BaGdAgSe3 [Cmcm] by r2SCAN+rVV10 → 4d orbital population per Ag atom (occupied states) 9.8, Ag 4d-band center vs. VBM (occupied states) -3.95 eV, 5p orbital population per Ba atom (occupied states) 6.0, Ba 5p-band center vs. VBM (occupied states) -12.84 eV, 5d orbital population per Gd atom (occupied states) 1.9, 4f orbital population per Gd atom (occupied states) 7.1
Mg4NiBi2 [I4/mcm] by r2SCAN → 3d orbital population per Ni atom (occupied states) 9.1, occupied Ni 3d band center relative to the Fermi level -1.54 eV, 6s orbital population per Bi atom (occupied states) 1.9, occupied Bi 6s band center relative to the Fermi level -10.93 eV, 6p orbital population per Bi atom (occupied states) 4.2, occupied Bi 6p band center relative to the Fermi level -2.49 eV
Na2CdHfO4 [P2/m] by r2SCAN → 4d orbital population per Cd atom (occupied states) 9.9, Cd 4d-band center vs. VBM (occupied states) -6.72 eV, 5d orbital population per Hf atom (occupied states) 1.8, Hf 5d-band center vs. VBM (occupied states) -3.52 eV, 2p orbital population per O atom (occupied states) 5.2, O 2p-band center vs. VBM (occupied states) -2.30 eV
LaIrO4 [P21/c] by r2SCAN → 2p orbital population per O atom (occupied states) 4.8, occupied O 2p band center relative to the Fermi level -3.70 eV
Na6PtGe2 [R-3m] by r2SCAN → 5d orbital population per Pt atom (occupied states) 9.2, occupied Pt 5d band center relative to the Fermi level -2.74 eV, 4s orbital population per Ge atom (occupied states) 1.6, occupied Ge 4s band center relative to the Fermi level -7.96 eV, 4p orbital population per Ge atom (occupied states) 3.6, occupied Ge 4p band center relative to the Fermi level -1.52 eV
t-Te by r2SCAN+rVV10 → 5s orbital population per Te atom (occupied states) 1.9, Te 5s-band center vs. VBM (occupied states) -11.45 eV, 5p orbital population per Te atom (occupied states) 4.0, Te 5p-band center vs. VBM (occupied states) -3.14 eV
BaZnBi2 [I4/mmm] by r2SCAN+rVV10 → 5p orbital population per Ba atom (occupied states) 6.0, occupied Ba 5p band center relative to the Fermi level -13.79 eV, 3d orbital population per Zn atom (occupied states) 10, occupied Zn 3d band center relative to the Fermi level -7.59 eV, 6s orbital population per Bi atom (occupied states) 1.9, occupied Bi 6s band center relative to the Fermi level -10.68 eV
Dy6Co2Ga [Immm] by r2SCAN → 4p orbital population per Ga atom (occupied states) 2.5, occupied Ga 4p band center relative to the Fermi level -1.70 eV
AlSiO3(OH) phase Egg by r2SCAN → 3p orbital population per Al atom (occupied states) 0.7, Al 3p-band center vs. VBM (occupied states) -4.33 eV, 1s orbital population per H atom (occupied states) 0.4, H 1s-band center vs. VBM (occupied states) -6.28 eV, 3p orbital population per Si atom (occupied states) 0.9, Si 3p-band center vs. VBM (occupied states) -5.12 eV
Ca2MnPd4Ge3 [P-4m2] by r2SCAN → 4p orbital population per Ge atom (occupied states) 3.2, occupied Ge 4p band center relative to the Fermi level -3.18 eV
KGeF3 [P21/m] by r2SCAN+rVV10 → 2p orbital population per F atom (occupied states) 5.6, F 2p-band center vs. VBM (occupied states) -4.01 eV
CdZnGa4S8 [P-4] by r2SCAN → 4d orbital population per Cd atom (occupied states) 10, Cd 4d-band center vs. VBM (occupied states) -7.49 eV, 3d orbital population per Zn atom (occupied states) 10, Zn 3d-band center vs. VBM (occupied states) -5.93 eV, 4s orbital population per Ga atom (occupied states) 1.0, Ga 4s-band center vs. VBM (occupied states) -7.33 eV
LaPtIn5 [P4/mmm] by r2SCAN → 5d orbital population per La atom (occupied states) 2.5, occupied La 5d band center relative to the Fermi level -2.57 eV, 4f orbital population per La atom (occupied states) 0.2, occupied La 4f band center relative to the Fermi level -1.12 eV, 5d orbital population per Pt atom (occupied states) 9.0, occupied Pt 5d band center relative to the Fermi level -3.76 eV
MnPd15Zn4 [P4/mmm] by r2SCAN → 3d orbital population per Mn atom (occupied states) 5.4, occupied Mn 3d band center relative to the Fermi level -2.95 eV, 4d orbital population per Pd atom (occupied states) 9.4, occupied Pd 4d band center relative to the Fermi level -2.65 eV, 3d orbital population per Zn atom (occupied states) 10, occupied Zn 3d band center relative to the Fermi level -7.02 eV
C14H12BBrF4O2 [P-1] by r2SCAN+rVV10 → 2p orbital population per C atom (occupied states) 2.8, C 2p-band center vs. VBM (occupied states) -4.07 eV, 1s orbital population per H atom (occupied states) 0.7, H 1s-band center vs. VBM (occupied states) -4.81 eV, 2p orbital population per B atom (occupied states) 0.8, B 2p-band center vs. VBM (occupied states) -5.53 eV
KMgNiAtO6 [P312] by r2SCAN+U → 2p orbital population per O atom (occupied states) 5.0, O 2p-band center vs. VBM (occupied states) -2.34 eV
TiInBi [Ima2] by r2SCAN → 3d orbital population per Ti atom (occupied states) 2.9, occupied Ti 3d band center relative to the Fermi level -1.41 eV, 5s orbital population per In atom (occupied states) 1.4, occupied In 5s band center relative to the Fermi level -5.04 eV, 5p orbital population per In atom (occupied states) 2.0, 6s orbital population per Bi atom (occupied states) 1.7
VCr3Pt12 [P4/mmm] by r2SCAN → 3d orbital population per V atom (occupied states) 3.7, occupied V 3d band center relative to the Fermi level -2.29 eV, 3d orbital population per Cr atom (occupied states) 4.9, occupied Cr 3d band center relative to the Fermi level -2.09 eV, 5d orbital population per Pt atom (occupied states) 8.9, occupied Pt 5d band center relative to the Fermi level -3.74 eV
NiSb2Se4 [C2/m] by r2SCAN+rVV10 → 3d orbital population per Ni atom (occupied states) 8.5, Ni 3d-band center vs. VBM (occupied states) -2.53 eV, 5s orbital population per Sb atom (occupied states) 1.9, Sb 5s-band center vs. VBM (occupied states) -8.76 eV, 5p orbital population per Sb atom (occupied states) 2.5, 4p orbital population per Se atom (occupied states) 4.5
Nb5B2S2 [Cmce] by r2SCAN → 4d orbital population per Nb atom (occupied states) 4.2, occupied Nb 4d band center relative to the Fermi level -3.12 eV, 2p orbital population per B atom (occupied states) 2.5, occupied B 2p band center relative to the Fermi level -3.91 eV, 3p orbital population per S atom (occupied states) 4.4, occupied S 3p band center relative to the Fermi level -6.09 eV
YSc2ZrAs4 [P2/m] by r2SCAN → 4p orbital population per As atom (occupied states) 4.0, occupied As 4p band center relative to the Fermi level -3.23 eV
Y2Ag3AuAl4 [P-4m2] by r2SCAN → 4d orbital population per Y atom (occupied states) 2.1, occupied Y 4d band center relative to the Fermi level -1.99 eV, 4d orbital population per Ag atom (occupied states) 9.7, occupied Ag 4d band center relative to the Fermi level -5.80 eV, 5d orbital population per Au atom (occupied states) 9.6, occupied Au 5d band center relative to the Fermi level -5.37 eV
Cu2Au4Zn3 [C2/m] by r2SCAN → 3d orbital population per Cu atom (occupied states) 9.8, occupied Cu 3d band center relative to the Fermi level -2.76 eV, 5d orbital population per Au atom (occupied states) 9.8, occupied Au 5d band center relative to the Fermi level -5.17 eV, 3d orbital population per Zn atom (occupied states) 10, occupied Zn 3d band center relative to the Fermi level -7.85 eV
Tl3Sr2PaO6 [C2/m] by r2SCAN → 5f orbital population per Pa atom (occupied states) 1.5, Pa 5f-band center vs. VBM (occupied states) -1.43 eV, 2p orbital population per O atom (occupied states) 4.9, O 2p-band center vs. VBM (occupied states) -1.69 eV